Simulation summary

TiTa₂Cr (P4/mmm, #123) by DFT-HSE06 → lowest optical phonon at the zone centre (negative if imaginary) 72.41 cm⁻¹